TiVMoPt in F-43m
functional: r2SCAN
free-carrier plasma frequency: 3.29 eV
root-mean-square Fermi velocity: 2.19 ×10⁵ m/s
figure of merit ρ_0λ: 11.8 ×10⁻¹⁶ Ω m²
degree of transport spin polarisation: 24 %

Ca2NiRuSi2 in P-4m2
functional: r2SCAN
free-carrier plasma frequency: 3.57 eV
root-mean-square Fermi velocity: 4.18 ×10⁵ m/s
figure of merit ρ_0λ: 16.9 ×10⁻¹⁶ Ω m²
minimum unscreened plasma frequency: 3.47 eV
largest principal plasma frequency: 3.62 eV
ρλ along the most favorable axis: 16.2 ×10⁻¹⁶ Ω m²

Mg₂NiPd in Fm-3m, #225
functional: r2SCAN
free-carrier plasma frequency: 6.48 eV
root-mean-square Fermi velocity: 7.27 ×10⁵ m/s
figure of merit ρ_0λ: 9.72 ×10⁻¹⁶ Ω m²
degree of transport spin polarisation: 33 %

La₂Ni₂Cu₃ in C2/m, #12
functional: r2SCAN
free-carrier plasma frequency: 3.38 eV
root-mean-square Fermi velocity: 3.83 ×10⁵ m/s
figure of merit ρ_0λ: 17.6 ×10⁻¹⁶ Ω m²
minimum unscreened plasma frequency: 2.59 eV
largest principal plasma frequency: 3.88 eV
ρλ along the most favorable axis: 13.3 ×10⁻¹⁶ Ω m²

MoFeAs in Pnma, #62
functional: r2SCAN
free-carrier plasma frequency: 1.55 eV
root-mean-square Fermi velocity: 1.54 ×10⁵ m/s
figure of merit ρ_0λ: 35.7 ×10⁻¹⁶ Ω m²
minimum unscreened plasma frequency: 1.40 eV
largest principal plasma frequency: 1.68 eV
ρλ along the most favorable axis: 30.9 ×10⁻¹⁶ Ω m²

Cs₄NaAu₃ in Pmm2, #25
functional: r2SCAN
free-carrier plasma frequency: 1.08 eV
root-mean-square Fermi velocity: 2.87 ×10⁵ m/s
figure of merit ρ_0λ: 132 ×10⁻¹⁶ Ω m²
minimum unscreened plasma frequency: 0.78 eV
largest principal plasma frequency: 1.38 eV
ρλ along the most favorable axis: 93.1 ×10⁻¹⁶ Ω m²

Sr3In3Al2 in C2/m
functional: r2SCAN
free-carrier plasma frequency: 3.44 eV
root-mean-square Fermi velocity: 5.59 ×10⁵ m/s
figure of merit ρ_0λ: 24.8 ×10⁻¹⁶ Ω m²
minimum unscreened plasma frequency: 3.04 eV
largest principal plasma frequency: 3.97 eV
ρλ along the most favorable axis: 19.8 ×10⁻¹⁶ Ω m²

Ti₆CrIr₅ in Cmmm, #65
functional: r2SCAN
free-carrier plasma frequency: 4.11 eV
root-mean-square Fermi velocity: 3.98 ×10⁵ m/s
figure of merit ρ_0λ: 12.6 ×10⁻¹⁶ Ω m²
minimum unscreened plasma frequency: 3.12 eV
largest principal plasma frequency: 5.56 eV
ρλ along the most favorable axis: 7.15 ×10⁻¹⁶ Ω m²

V6CrMn in Amm2
functional: r2SCAN
free-carrier plasma frequency: 5.12 eV
root-mean-square Fermi velocity: 3.94 ×10⁵ m/s
figure of merit ρ_0λ: 8.56 ×10⁻¹⁶ Ω m²
minimum unscreened plasma frequency: 4.75 eV
largest principal plasma frequency: 5.54 eV
ρλ along the most favorable axis: 7.00 ×10⁻¹⁶ Ω m²

Ca2Pd2Ag3 in C2/m
functional: r2SCAN
free-carrier plasma frequency: 4.50 eV
root-mean-square Fermi velocity: 7.02 ×10⁵ m/s
figure of merit ρ_0λ: 17.8 ×10⁻¹⁶ Ω m²
minimum unscreened plasma frequency: 4.14 eV
largest principal plasma frequency: 4.97 eV
ρλ along the most favorable axis: 14.6 ×10⁻¹⁶ Ω m²

Zr₄AuC₂Sb in P-6m2, #187
functional: r2SCAN
free-carrier plasma frequency: 3.61 eV
root-mean-square Fermi velocity: 3.66 ×10⁵ m/s
figure of merit ρ_0λ: 15.3 ×10⁻¹⁶ Ω m²
minimum unscreened plasma frequency: 2.69 eV
largest principal plasma frequency: 3.99 eV
ρλ along the most favorable axis: 13.3 ×10⁻¹⁶ Ω m²

RuRhInSn in Pmmm
functional: r2SCAN
free-carrier plasma frequency: 4.22 eV
root-mean-square Fermi velocity: 5.53 ×10⁵ m/s
figure of merit ρ_0λ: 18.1 ×10⁻¹⁶ Ω m²
minimum unscreened plasma frequency: 3.87 eV
largest principal plasma frequency: 4.46 eV
ρλ along the most favorable axis: 16.9 ×10⁻¹⁶ Ω m²

Ru₅GaGe₄ in P4/mmm, #123
functional: r2SCAN
free-carrier plasma frequency: 5.86 eV
root-mean-square Fermi velocity: 8.96 ×10⁵ m/s
figure of merit ρ_0λ: 13.3 ×10⁻¹⁶ Ω m²
minimum unscreened plasma frequency: 5.09 eV
largest principal plasma frequency: 6.21 eV
ρλ along the most favorable axis: 11.9 ×10⁻¹⁶ Ω m²

Sc₂Ir₂Zn in C2/c, #15
functional: r2SCAN
free-carrier plasma frequency: 2.31 eV
root-mean-square Fermi velocity: 3.19 ×10⁵ m/s
figure of merit ρ_0λ: 32.8 ×10⁻¹⁶ Ω m²
minimum unscreened plasma frequency: 2.14 eV
largest principal plasma frequency: 2.59 eV
ρλ along the most favorable axis: 27.6 ×10⁻¹⁶ Ω m²

Sc2IrSi in P21/m
functional: r2SCAN
free-carrier plasma frequency: 3.23 eV
root-mean-square Fermi velocity: 3.99 ×10⁵ m/s
figure of merit ρ_0λ: 20.0 ×10⁻¹⁶ Ω m²
minimum unscreened plasma frequency: 2.01 eV
largest principal plasma frequency: 4.28 eV
ρλ along the most favorable axis: 12.4 ×10⁻¹⁶ Ω m²

Y2Pt4Ge3Sb in P-4m2
functional: r2SCAN
free-carrier plasma frequency: 3.95 eV
root-mean-square Fermi velocity: 4.64 ×10⁵ m/s
figure of merit ρ_0λ: 15.7 ×10⁻¹⁶ Ω m²
minimum unscreened plasma frequency: 3.43 eV
largest principal plasma frequency: 4.19 eV
ρλ along the most favorable axis: 13.5 ×10⁻¹⁶ Ω m²

Ca₂RhCu₂ in Immm, #71
functional: r2SCAN
free-carrier plasma frequency: 4.47 eV
root-mean-square Fermi velocity: 5.88 ×10⁵ m/s
figure of merit ρ_0λ: 14.9 ×10⁻¹⁶ Ω m²
minimum unscreened plasma frequency: 3.38 eV
largest principal plasma frequency: 5.56 eV
ρλ along the most favorable axis: 9.80 ×10⁻¹⁶ Ω m²

Y₆AuC₃ in P2₁/m, #11
functional: r2SCAN
free-carrier plasma frequency: 1.63 eV
root-mean-square Fermi velocity: 2.02 ×10⁵ m/s
figure of merit ρ_0λ: 44.5 ×10⁻¹⁶ Ω m²
minimum unscreened plasma frequency: 1.02 eV
largest principal plasma frequency: 2.32 eV
ρλ along the most favorable axis: 27.3 ×10⁻¹⁶ Ω m²

SrCa₂Pd₆Pt₃ in R-3m, #166
functional: r2SCAN
free-carrier plasma frequency: 3.03 eV
root-mean-square Fermi velocity: 3.16 ×10⁵ m/s
figure of merit ρ_0λ: 19.2 ×10⁻¹⁶ Ω m²
minimum unscreened plasma frequency: 2.76 eV
largest principal plasma frequency: 3.15 eV
ρλ along the most favorable axis: 17.5 ×10⁻¹⁶ Ω m²

BaZr₄Se₈ in R-3m, #166
functional: r²SCAN+rVV10
free-carrier plasma frequency: 2.68 eV
root-mean-square Fermi velocity: 4.74 ×10⁵ m/s
figure of merit ρ_0λ: 33.3 ×10⁻¹⁶ Ω m²
minimum unscreened plasma frequency: 0.71 eV
largest principal plasma frequency: 3.25 eV
ρλ along the most favorable axis: 22.8 ×10⁻¹⁶ Ω m²

Ce₂FeIr₃Si₄ in P-4m2, #115
functional: r2SCAN
free-carrier plasma frequency: 1.52 eV
root-mean-square Fermi velocity: 1.84 ×10⁵ m/s
figure of merit ρ_0λ: 45.3 ×10⁻¹⁶ Ω m²
minimum unscreened plasma frequency: 1.34 eV
largest principal plasma frequency: 1.82 eV
ρλ along the most favorable axis: 36.7 ×10⁻¹⁶ Ω m²

La₄Cu₃O₄Se₄ in I-42m, #121
functional: r2SCAN
free-carrier plasma frequency: 1.56 eV
root-mean-square Fermi velocity: 2.27 ×10⁵ m/s
figure of merit ρ_0λ: 47.1 ×10⁻¹⁶ Ω m²
minimum unscreened plasma frequency: 0.83 eV
largest principal plasma frequency: 1.82 eV
ρλ along the most favorable axis: 34.4 ×10⁻¹⁶ Ω m²

Sc₂TiZn in P4/mmm, #123
functional: r2SCAN
free-carrier plasma frequency: 2.41 eV
root-mean-square Fermi velocity: 2.72 ×10⁵ m/s
figure of merit ρ_0λ: 25.1 ×10⁻¹⁶ Ω m²
minimum unscreened plasma frequency: 1.65 eV
largest principal plasma frequency: 2.71 eV
ρλ along the most favorable axis: 20.8 ×10⁻¹⁶ Ω m²

Sr₂CaRuO₆ in P2₁/c, #14
functional: r2SCAN
free-carrier plasma frequency: 0.81 eV
root-mean-square Fermi velocity: 0.86 ×10⁵ m/s
figure of merit ρ_0λ: 69.6 ×10⁻¹⁶ Ω m²
minimum unscreened plasma frequency: 0.71 eV
largest principal plasma frequency: 0.91 eV
ρλ along the most favorable axis: 59.5 ×10⁻¹⁶ Ω m²

Rh₄AuIn₅ in P4/mmm, #123
functional: r2SCAN
free-carrier plasma frequency: 4.82 eV
root-mean-square Fermi velocity: 6.61 ×10⁵ m/s
figure of merit ρ_0λ: 15.4 ×10⁻¹⁶ Ω m²
minimum unscreened plasma frequency: 4.66 eV
largest principal plasma frequency: 5.14 eV
ρλ along the most favorable axis: 12.9 ×10⁻¹⁶ Ω m²

BaIn₄Sn₃ in P4/mmm, #123
functional: r2SCAN
free-carrier plasma frequency: 5.16 eV
root-mean-square Fermi velocity: 9.83 ×10⁵ m/s
figure of merit ρ_0λ: 19.4 ×10⁻¹⁶ Ω m²
minimum unscreened plasma frequency: 1.91 eV
largest principal plasma frequency: 6.17 eV
ρλ along the most favorable axis: 13.8 ×10⁻¹⁶ Ω m²

Fe₃Si (triiron silicide) in Pm-3m, #221
functional: r2SCAN
free-carrier plasma frequency: 5.58 eV
root-mean-square Fermi velocity: 5.34 ×10⁵ m/s
figure of merit ρ_0λ: 9.23 ×10⁻¹⁶ Ω m²
degree of transport spin polarisation: 60 %

La₃Ni₇B₂ in R-3m, #166
functional: r2SCAN
free-carrier plasma frequency: 3.12 eV
root-mean-square Fermi velocity: 2.77 ×10⁵ m/s
figure of merit ρ_0λ: 14.9 ×10⁻¹⁶ Ω m²
minimum unscreened plasma frequency: 2.89 eV
largest principal plasma frequency: 3.53 eV
ρλ along the most favorable axis: 12.3 ×10⁻¹⁶ Ω m²

Sc₃Ir₄Sn in R-3m, #166
functional: r2SCAN
free-carrier plasma frequency: 3.46 eV
root-mean-square Fermi velocity: 4.54 ×10⁵ m/s
figure of merit ρ_0λ: 19.9 ×10⁻¹⁶ Ω m²
minimum unscreened plasma frequency: 3.40 eV
largest principal plasma frequency: 3.57 eV
ρλ along the most favorable axis: 18.1 ×10⁻¹⁶ Ω m²

Fe₂RhPd₂Pt in Pmc2₁, #26
functional: r2SCAN
free-carrier plasma frequency: 4.15 eV
root-mean-square Fermi velocity: 4.44 ×10⁵ m/s
figure of merit ρ_0λ: 17.7 ×10⁻¹⁶ Ω m²
minimum unscreened plasma frequency: 3.88 eV
largest principal plasma frequency: 4.32 eV
ρλ along the most favorable axis: 16.2 ×10⁻¹⁶ Ω m²

ZrRhIrPt in Pmmm, #47
functional: r2SCAN
free-carrier plasma frequency: 5.62 eV
root-mean-square Fermi velocity: 6.16 ×10⁵ m/s
figure of merit ρ_0λ: 9.99 ×10⁻¹⁶ Ω m²
minimum unscreened plasma frequency: 5.40 eV
largest principal plasma frequency: 5.86 eV
ρλ along the most favorable axis: 9.25 ×10⁻¹⁶ Ω m²

LaNiP in I41md
functional: r2SCAN
free-carrier plasma frequency: 1.85 eV
root-mean-square Fermi velocity: 2.13 ×10⁵ m/s
figure of merit ρ_0λ: 34.0 ×10⁻¹⁶ Ω m²
minimum unscreened plasma frequency: 1.68 eV
largest principal plasma frequency: 1.93 eV
ρλ along the most favorable axis: 29.6 ×10⁻¹⁶ Ω m²